Simulation summary

Calculations on zinc-blende CuBr with PET-MAD-S 1.6 (machine-learned potential) yield a cell volume V of 180.2 Å³ and a number of formula units Z of 4.
With SevenNet-0 (machine-learned potential), we obtain for AgSO3 (P21/m) (remark: doubtful: it relaxed to a cell whose proportions differ from the given one's by over 8%) a cell volume V (20 atoms) of 268.3 Å³.
With r²SCAN, we obtain for MgZn5STe5 (P3m1) a cell volume V (Z = 1) of 334.1 Å³.
Calculations on Hf2SbS (R3m) with OFR2 yield a cell volume V (hexagonal axes) of 237.0 Å³ and a number of atoms in the cell of 12.
With TM, we obtain for BaHBrCl (Pm) a cell volume V of 210.7 Å³ and a number of formula units Z of 2.
With r²SCAN, we obtain for RbAl2F7 (P2/m) a cell volume V (10 atoms) of 140.2 Å³.
Calculations on NbGaPd2 (F222) with r²SCAN yield a cell volume V (Z = 4) of 246.9 Å³.
Calculations on Nb2Co3Sn (P63/mmc) with r²SCAN yield a cell volume V of 169.1 Å³, a number of formula units Z of 2 and a volume per atom of 14.10 Å³.
Calculations on NaBe4P3 (R-3m) with SCAN+rVV10 yield a cell volume V (hexagonal axes, Z = 3) of 339.9 Å³ and a volume per atom of 14.16 Å³.
Calculations on ZrNbBC (Cmcm) with PBE yield a cell volume V (Z = 4) of 198.6 Å³ and a volume per atom of 12.41 Å³.
With r2SCAN+rVV10, we obtain for C15H13MnNO5 (P-1) a cell volume V (70 atoms) of 688.1 Å³ and a volume per atom of 9.830 Å³.
With PBEsol, we obtain for SrAuH3 (R3m) a cell volume V (hexagonal axes) of 202.5 Å³ and a number of formula units Z of 3.